{"compound": "heidornite (Na2Ca3B5O8(SO4)2(OH)2Cl)", "system": "Si dopant on a B site (Si_{B}), frac. coords [0.17, 0.01, 0.82], Wyckoff symbol 8f", "method": "r²SCAN with HSE06 band edges", "no-phonon line energy for hole trapping by the defect in charge state -1 [eV]": 5.17, "lattice relaxation energy for hole capture by the -1 charge state [eV]": 2.36, "average phonon energy for hole capture in charge state -1 [meV]": 69, "crossing-point barrier for nonradiative multiphonon hole capture by the center in charge state -1 [eV]": 0.84, "vertical emission energy for radiative hole capture by the -1 state [eV]": 2.81, "emission linewidth at 300 K for hole capture by the -1 charge state [eV]": 1.02}
{"compound": "Mn2CoRh9", "space_group": "P4/mmm", "method": "r2SCAN", "dNN(Co–Rh) [angstrom]": 2.64, "Rh–Rh nearest-neighbor distance [angstrom]": 2.64, "dNN(Mn–Rh) [angstrom]": 2.67}
{"compound": "Zr3ZnGa3", "space_group": "C2/m", "method": "r2SCAN", "shear modulus [GPa]": 77.8, "Young modulus [GPa]": 192, "Poisson coefficient": 0.24, "volumetric mass density [g/cc]": 7.10, "bulk modulus of elasticity [GPa]": 122, "universal anisotropy factor AU": 0.48}
{"compound": "stannite-type Cu2HgSnSe4", "system": "sheared by +4.5% between the [001] and [110] axes", "method": "r2SCAN", "remark": "without LO-TO splitting", "ω_max(Γ) [cm⁻¹]": 229}
{"compound": "Nb3W", "space_group": "Fm-3m", "method": "r2SCAN", "Bader partial charge averaged over Nb sites [e]": 0.35, "Bader partial charge averaged over W sites [e]": -1.05}
{"compound": "TlPH2Se2", "space_group": "C2/m", "method": "r²SCAN+rVV10", "energy above the convex hull [meV atom⁻¹]": 14, "cohesion energy [eV/atom]": 2.86, "volumetric mass density [g/cc]": 5.14, "ΔEf with SOC [eV/atom]": -0.171}
{"compound": "LaNiIn4", "space_group": "Pmma", "method": "r2SCAN", "imaginary dielectric function ε2 (interband only) at 3 eV": 19, "imaginary dielectric function ε2 (interband only) at 5 eV": 5.9}
{"compound": "Na2NiPoO6", "space_group": "P-31c", "method": "r²SCAN+U", "dNN(Ni–O) [angstrom]": 1.87, "dNN(Po–O) [angstrom]": 2.06, "dNN(Na–O) [angstrom]": 2.29}